Simulation summary

Crystal & Symmetry & Theory & Highest phonon frequency ω$_{max}$ [1/cm] & Highest LO phonon frequency at Γ [1/cm] & Average phonon frequency [1/cm] & First-moment Debye temperature [K] & Largest phonon band gap [1/cm] & Phonon zero-point energy E$_{ZP}$ [meV atom⁻¹] \\
\hline
CuDyOSe & P4/nmm & r²SCAN & 607 & 574 & 203 & 390 & 149 & 37.8 \\